DFT results

We ran DFT-r2SCAN on WCoP2 (P6_3/mmc) and found that its thermal pressure coefficient along the a axis at room temperature is 4.0 MPa/K, its b-axis thermal pressure coefficient at room temperature is 4.0 MPa/K and its thermal pressure coefficient along the c axis at room temperature is 5.4 MPa/K.